Crystal	Symmetry	Method	Result
NaTlSe2	R-3m	r²SCAN	cell volume V (hexagonal axes) 305.3 Å³; number of atoms in the cell 12
Na6SrCaBi2O10	C2	r2SCAN+rVV10	conventional cell volume (40 atoms) 529.2 Å³; volume per atom 13.23 Å³
cubic aluminium arsenide	-	SCAN	conventional cell volume 182.4 Å³; number of atoms in the cell 8; volume per atom 22.81 Å³
MgTe (magnesium telluride)	P6_3mc	GGA-PBEsol	cell volume V 266.6 Å³; number of atoms in the cell 8
HfZrTi2O8	P-42m	HSE	volume of the unit cell 124.6 Å³; number of formula units Z 1; volume per atom 10.39 Å³
La2MgSi2	P4/mbm	GGA-PBEsol	unit cell volume 244.9 Å³; number of formula units Z 2
ZnHfN2	P3m1	PET-OMat-S (machine-learned potential)	unit cell volume (Z = 1) 49.05 Å³
CoSn8	P-62m	vdW-DF2	volume of the conventional unit cell (Z = 1) 277.7 Å³
beta-gallium monosulfide	-	rev-vdW-DF2	cell volume 173.3 Å³; number of formula units Z 4
geikielite (magnesium titanium trioxide)	R-3	r²SCAN	unit cell volume (hexagonal axes) 306.9 Å³; number of formula units Z 6; volume per atom 10.23 Å³
Rb2HfF6 (rubidium hexafluorohafnate(IV))	Fm-3m	HSE	cell volume V 719.3 Å³; number of atoms in the cell 36
Ca2Rh	I4/mmm	r2SCAN+rVV10	conventional cell volume 158.9 Å³; number of atoms in the cell 6